Y6WO12 (R-3); PBE; ρ_calc: 5.78 g/cm^3; ΔE vs. competing phases: -13 meV/atom; cohesive energy E_c: 7.08 eV per atom; vs experiment: Y6WO12 (Fm-3m): density 6000 kg/m³, or 6 g/cm³
cubic Na3PSe4 (I-43m); r²SCAN; ρ_calc: 3.54 g/cm^3; cohesive energy E_c: 3.00 eV per atom
MgIn2S4 (#164); r²SCAN+rVV10; ρ_calc: 3.83 g/cm^3; ΔE vs. competing phases: 37 meV/atom; cohesive energy E_c: 3.79 eV per atom; vs experiment: MgIn2S4 (spinel, Fd-3m): density 4.132 g/cm³ (X-ray density)
WOBr3 (#136); r²SCAN+U+rVV10; ρ_calc: 5.76 g/cm^3; ΔE vs. competing phases: -35 meV/atom; vs experiment: WOBr3 (phase not stated): density 5.87 g/cm³
W4Al2CN (#164); PBEsol; ρ_calc: 13.22 g/cm^3; average distance from each atom to its closest neighbor: 2.302 Å; unit-cell parameter a: 2.867 Å; lattice constant c: 14.39 Å; mean distance between the tungsten site and the 3 closest atoms: 2.147 Å
NdNbO4 (#14); r²SCAN; ρ_calc: 6.26 g/cm^3; ΔE vs. competing phases: 46 meV/atom
O3-type NaCoO2; r²SCAN+U; ρ_calc: 5.09 g/cm^3; ΔE vs. competing phases: -78 meV/atom
CaLaIr3Al (#187); r²SCAN; ρ_calc: 11.75 g/cm^3; ΔE vs. competing phases: 33 meV/atom; cohesive energy E_c: 5.90 eV per atom; total DOS at the Fermi energy: 0.71 per eV per atom
hexagonal NiS; r²SCAN; ρ_calc: 5.37 g/cm^3; ΔE vs. competing phases: -24 meV/atom; cohesive energy E_c: 4.29 eV per atom; vs experiment: density 5.5 g/cm³ (NiAs type); NiS (phase not stated): cohesive energy 797 kJ/mol (heats of formation)
Na3Pd2Hg3 (I-42d); r²SCAN; ρ_calc: 9.20 g/cm^3; cohesive energy E_c: 1.83 eV per atom; total DOS at the Fermi energy: 0.33 per eV per atom
LiGaSi2O6 (#5); r²SCAN; ρ_calc: 2.29 g/cm^3; ΔE vs. competing phases: 69 meV/atom; cohesive energy E_c: 5.73 eV per atom
Sr2InTaO6 (#225); PBE; ρ_calc: 6.71 g/cm^3; ΔE vs. competing phases: 44 meV/atom; cohesive energy E_c: 5.87 eV per atom
HgZn2Cl6 (#12); r²SCAN+rVV10; ρ_calc: 4.20 g/cm^3; cohesive energy E_c: 2.51 eV per atom
MoSeS (P3m1); optB86b-vdW; ρ_calc: 5.97 g/cm^3
Sr4Fe4O11 (#12); r²SCAN+U; ρ_calc: 5.32 g/cm^3
ScSeI (#59); vdW-DF-cx; ρ_calc: 4.63 g/cm^3; ΔE vs. competing phases: 0 meV/atom
Li7Co3O10 (C2/m); r²SCAN+U; ρ_calc: 4.01 g/cm^3; ΔE vs. competing phases: 33 meV/atom
MgBeSi (#62), no spin; r²SCAN; ρ_calc: 2.33 g/cm^3; cohesive energy E_c: 3.38 eV per atom; total DOS at the Fermi energy: 0.13 per eV per atom
KLi2Be3P3 (#162); r²SCAN+rVV10; ρ_calc: 1.97 g/cm^3; cohesive energy E_c: 3.53 eV per atom
NaCl-type ScAs, -2% biaxial strain in the (001) plane; PBEsol; ρ_calc: 5.203 g/cm^3; average distance from each atom to its closest neighbor: 2.651 Å; smallest first-neighbour distance of arsenic: 2.651 Å; first-shell As bond distance (max.): 2.722 Å; strain along the (001) plane normal: 0.605 %
BeHAsO4·H2O (#1); r²SCAN+rVV10; ρ_calc: 2.72 g/cm^3; cohesive energy E_c: 4.36 eV per atom
BaZrF6 (#67); PBE; ρ_calc: 4.58 g/cm^3; ΔE vs. competing phases: 13 meV/atom; cohesive energy E_c: 5.72 eV per atom
DyHO (Pnma); r²SCAN; ρ_calc: 7.98 g/cm^3; ΔE vs. competing phases: -29 meV/atom
HfZrCuP2 (#164); r²SCAN; ρ_calc: 8.10 g/cm^3; ΔE vs. competing phases: 129 meV/atom; cohesive energy E_c: 5.61 eV per atom; total DOS at the Fermi energy: 0.42 per eV per atom